Computed values

Q: What does DFT-r2SCAN give for MgCN2 (Pnma)?
A: The cell volume V is 169.0 Å³ and the number of formula units Z is 4.

Task: estimate the r2SCAN+D3(BJ) result for monoclinic LaThSe₄Cl₄ (#5).
Answer: unit cell volume 589.9 Å³, number of atoms in the cell 20 and volume per atom 29.49 Å³

Task: estimate the SG4 result for monoclinic ordered In₀.₈Al₀.₂As (#8).
Answer: conventional cell volume 538.2 Å³ and number of atoms in the cell 20

Task: estimate the DFT-PBE result for LiAg (R-3m).
Answer: volume of the conventional unit cell (hexagonal axes) 99.81 Å³ and number of formula units Z 3

Task: estimate the DFT-r2SCAN result for orthorhombic copper(I) sulfide (Cu₂S) (#63).
Answer: volume of the unit cell 196.1 Å³ and number of formula units Z 4

Q: What does DFT-r2SCAN give for rhombohedral Ni₇Ti₉O₂₄ (#146)?
A: The cell volume V (hexagonal axes, 120 atoms) is 1223 Å³.

Q: What does PET-OMAD-S (machine-learned potential) give for In5AlP2Sb4 (P3m1)?
A: The volume of the unit cell (Z = 1) is 364.2 Å³.

Task: estimate the GFN1-xTB (tight binding) result for In4As3P (P-43m).
Answer: cell volume (8 atoms) 221.4 Å³ and volume per atom 27.67 Å³